At the DFT-r2SCAN level, Ni and Tm on each other's sites in Tm2Ni12P7 in P-6 (charge: 0) shows a total energy change on exchanging the positions of two nearby atoms of 2.77 eV. According to DFT-r2SCAN, LaCo8NiSi4 in I4/mcm has a maximum on-site magnetic moment of 1.66 Bohr magnetons, a saturation magnetization of 0.60 T, a spin polarization ratio at the Fermi energy (absolute value) of 29 % and a min(E_non-FM) − EFM of 22 meV per magnetic atom. At the DFT-r2SCAN level, LiHg10Zn6RuO18 in P1 shows a volume per atom of 15.9 A^3/atom. According to DFT-r2SCAN, the KLaFe(CN)6 (10-11) surface in P-31c (terminated by a half layer of FeN2 over K) has a shift of the outer Fe atoms toward the vacuum, relative to the slab midplane of -0.44 Å and a shift of the outer N atoms toward the vacuum, relative to the slab midplane of -0.91 Å. According to diffusion Monte Carlo on cohesion (with LDA's fixed nodes, against r2SCAN+rVV10), blödite (Na2Mg(SO4)2·4H2O) has a DMC correction to the cohesive energy of -0.11 eV atom⁻¹. At the DFT-PBEsol level, Ti2PdFeZn2In2 in P-4m2 shows a lowest Γ-point phonon frequency excluding acoustic modes (imaginary reported as negative) of 24.51 cm^-1. According to r2SCAN+U, CrTiV2O6 in R3 has a valence-band separation Ev1 − Ev2 within the VBM spin channel of 0.00 eV. According to DFT-PBEsol, Si5C3 in Amm2 (pressure: 8 GPa) has an electronic DOS in a window of about ±0.2 eV centered on the Fermi energy of 0.281 states/eV per atom. At the r2SCAN+rVV10 level, Ca3Cu2Sn2P4 in P-3m1 shows an electric field gradient Vzz at Cu of 11.6 ×10²¹ V/m², a Cu quadrupolar asymmetry parameter ηQ of 0.00, a Cu NQCC (absolute value) of 61.6 MHz, a highest Cu NQR frequency of 30.8 MHz, an electric field gradient Vzz at Sn of -9.62 ×10²¹ V/m² and a Sn quadrupolar asymmetry parameter ηQ of 0.00. According to OFR2, Ba2PtCuSb2 in P-6m2 has an electronic DOS in a window of about ±0.2 eV centered on the Fermi energy of 0.445 states/eV per atom. According to r2SCAN+rVV10, Ca4SnO5 in I4 has a heat of formation of -2.83 eV atom⁻¹. At the DFT-r2SCAN level, mullite-type Al5O6(BO3) (remark: signs depend on the cell's orientation) shows a piezoelectric charge coefficient d15 of 0.2 pC/N, a piezoelectric charge coefficient d24 of 1.3 pC/N, a piezoelectric charge coefficient d31 of -0.1 pC/N, a piezoelectric charge coefficient d32 of 0.9 pC/N and a piezoelectric charge coefficient d33 of -0.9 pC/N. According to DFT-r2SCAN, Y2Pd3Pt3 in Pmmm has a DOS(EF) (with SOC) of 0.56 per eV per atom. At the r2SCAN+rVV10 with HSE06 band edges level, Fe_V in Ag3VSe3S in R3m shows a zero-phonon line for electron capture in charge state 0 of 1.08 eV, a Franck–Condon relaxation energy on electron trapping by the 0 charge state of 0.08 eV, a peak emission energy Eem for electron capture at charge 0 (if radiative) of 1.00 eV and a photoluminescence linewidth at 300 K for recombination of a conduction-band electron with the defect in charge state 0 of 0.15 eV. At the r2SCAN+U level, FeVO2(OH)2 in Pm shows a maximum on-site magnetic moment of 3.94 Bohr magnetons, a saturation magnetization of 0.53 T and a min(E_non-FM) − EFM of -118 meV per magnetic atom. According to DFT-r2SCAN, Ba2Mg6CuZn in Fm-3m has an average Bader volume of Ba of 33.7 Å^3, an average Bader volume of Mg of 15.3 Å^3, an average Bader volume of Cu of 59.8 Å^3 and an average Bader volume of Zn of 59.2 Å^3. According to DFT-r2SCAN, Rb2F3 in Cmc2_1 has a me* along b of 4.1 m₀ and a me*[001] of 16 m₀. According to r2SCAN+rVV10, BaSnP2Se8 in P-3 has a valence-band hole effective mass within the ab plane of 0.99 m₀ and a hole effective mass along c of 1.9 m₀. At the r2SCAN+SOC level, electrons in LaGaO3 in I4/mcm shows a (PF/τ)_max (300 K) of 3.3 ×10¹⁰ W/(m K² s), a (PF/τ)_max (600 K) of 11 ×10¹⁰ W/(m K² s) and a (PF/τ)_max (900 K) of 21 ×10¹⁰ W/(m K² s). At the r2SCAN+rVV10 level, Ba2AuGaP in P21/m shows a plasma frequency ωp of 2.24 eV, an RMS Fermi velocity of 3.78 ×10⁵ m/s, a λ × ρ0 of 42.6 ×10⁻¹⁶ Ω m², a lowest free-carrier plasma energy of 1.47 eV, a largest principal value of ωp of 3.08 eV and a ρλ along the most favorable axis of 26.9 ×10⁻¹⁶ Ω m². According to r2SCAN+rVV10, ReOCl4 in P2_1/c has an average Bader volume of Re of 12.4 Å^3, an average Bader volume of O of 17.2 Å^3 and an average Bader volume of Cl of 28.1 Å^3. At the DFT-PBEsol level, Pt2Pd2Mg in Immm (at the lattice parameters of Pt2Pd2Zn) shows an electronic DOS in a window of about ±0.2 eV centered on the Fermi energy of 0.963 states/eV per atom. According to PBEsol+DMFT at 600 K with a fixed double counting, paramagnetic, Ni2Pt3 in I4/mmm (double counting: fixed, bands: pbesol, kelvin: 600) has a band gap of the paramagnetic state from DMFT of 0.0 eV, a DMFT mass renormalization of 1.48, a Sommerfeld coefficient γ per formula unit from DMFT of 33.4 mJ/(mol K²), a maximum persistent local moment μ_loc (one Cartesian component, paramagnetic DMFT) of 0.35 Bohr magnetons and a largest equal-time local moment along one axis in DMFT of 1.07 Bohr magnetons. According to DFT-r2SCAN, Cu2Au2In in C2/m has a single-crystal elastic constant C44 of 36.9 GPa, a single-crystal elastic constant C55 of 25.2 GPa, a single-crystal elastic constant C66 of 44.8 GPa, a single-crystal elastic constant C15 of 12.3 GPa, a single-crystal elastic constant C25 of -1.5 GPa and a single-crystal elastic constant C35 of -15.9 GPa.